| Compound | Symmetry | Case | Theory | Remark | Result |
|---|---|---|---|---|---|
| MgSiO3 post-perovskite | Cmcm | at 600 K | r²SCAN | - | median free path ℓ of the phonons that carry heat 3.4 nm; median velocity of the phonons responsible for heat conduction 5.0 km/s; κ-weighted median phonon relaxation time 0.67 ps |
| RbCuCrF6 | C2, no. 5 | - | r2SCAN+U | - | E_above_hull 16 meV atom⁻¹; calculated density 3.88 g cm⁻³ |
| FeNbF6 | P-1, no. 2 | - | r2SCAN+U and HSE06 | - | highest polar longitudinal optical phonon frequency 670 cm⁻¹ |
| (0001) Rh2In3 surface | P-3m1, no. 164 | 21.9 Å thick film | PBEsol | - | surface energy σ 1.04 J/m2 |
| pentlandite-type Co8PdS8 | - | - | r²SCAN | - | Co 3d contribution to N(EF) in states per eV per Co atom 0.63; Pd 4d contribution to N(EF) in states per eV per Pd atom 0.095; S 3p contribution to N(EF) in states per eV per S atom 0.17 |
| BiZrSbO6 | P-31c, no. 163 | - | r²SCAN | - | magnitude of the Zr quadrupole coupling constant 34.5 MHz; highest Zr NQR frequency 10.4 MHz; Vzz(Sb) 3.22 ×10²¹ V/m²; electric field gradient asymmetry η at the antimony nucleus 0.00; magnitude of the Sb quadrupole coupling constant 42.3 MHz; highest Sb NQR frequency 12.7 MHz |
| Na3Bi2SbTe6 | C2/m, no. 12 | - | r2SCAN+rVV10 | - | calculated spin-orbit-corrected direct band-gap energy 0.70 eV |
| double perovskite Sr2GdSbO6 | - | - | r²SCAN | - | K0 142 GPa |
| IrWO6 | P2_1/c, no. 14 | - | r²SCAN | - | highest magnetic moment on any atom 0.62 Bohr magnetons; magnetic polarization J 0.00 T; absolute value of the spin polarization at EF 0.00 %; energy advantage of parallel spin alignment over the best alternative arrangement -84 meV per magnetic atom |
| TaI2Cl3 | P-1, no. 2 | Va_I center, 2i position, fractional coordinates 0.5, 0.61, 0.35 | r2SCAN+rVV10 with HSE06 band edges | further charges may be stable | zero-phonon energy for hole capture at a centre of charge 0 1.21 eV; reorganisation energy λ for hole capture by a centre of charge 0 0.23 eV; average phonon energy for hole capture in charge state 0 31 meV; lower limit of the Huang-Rhys parameter for hole capture at q = 0 7.2; classical barrier for nonradiative hole capture in charge state 0 1.08 eV; emission peak energy for radiative hole capture in charge state 0 0.99 eV |
| BS2 | P2_1/c, no. 14 | holes | r2SCAN + SOC | - | S at carrier concentration 1e+18 cm⁻³ and T = 300 K 684 μV/K; S at carrier concentration 1e+19 cm⁻³ and T = 300 K 486 μV/K; S at carrier concentration 1e+20 cm⁻³ and T = 300 K 291 μV/K; S at carrier concentration 1e+21 cm⁻³ and T = 300 K 111 μV/K |
| MgMnTeO6 | P312, no. 149 | - | r2SCAN+U | - | average volume per atom 10.8 A^3/atom |
| HfTeS | C2/m, no. 12 | - | HSE06 | - | calculated band gap including spin-orbit coupling 0.00 eV |
| Pm-3m TmAu(100) on R-3m NiCl2(0001) | - | - | r2SCAN+rVV10 with HSE06 band edges | this method failed a lab check: a barrier's change between two metals on one substrate; 4f levels left out | φBn 1.16 eV; φBp 3.07 eV |
| wurtzite-kesterite Ag2ZnSnS4 | - | bands: hse06, direction: fastest, kelvin: 300, field: 100, length: 50 | ensemble Monte Carlo (on r2SCAN's valleys corrected by HSE06) | - | electron vd,max 1.73 10⁷ cm/s; applied field needed to bring electrons to 90% of their highest drift velocity 33 kV/cm; field strength at which the electron drift velocity vd peaks 46 kV/cm; relative decrease in electron velocity between the peak-velocity field and twice that field 29 %; electron drift velocity vd at E = 100 kV/cm 1.16 10⁷ cm/s; electron ⟨E⟩ at 100 kV/cm 0.615 eV |
| Ba2VN3 | Cmce, no. 64 | N_i center | HSE06 | - | (+2/+1) double donor level above the valence band 0.27 eV; (+2/+1) double donor level below the conduction band 2.13 eV; (+1/0) donor level above the valence band 0.53 eV; donor ionization energy (+1/0) 1.87 eV; acceptor ionization energy (0/−1) 1.79 eV; (0/−1) acceptor level below the conduction band 0.61 eV |